compound & space group & method & result \\
\hline
GaAlNAs & P3m1 & PET-OMat-S (machine-learned potential) & volume of the conventional unit cell (Z = 1) 68.20 Å³ \\
RbCuSe & Cmcm & r2SCAN+rVV10 & volume of the conventional unit cell (12 atoms) 353.4 Å³; volume per atom 29.45 Å³ \\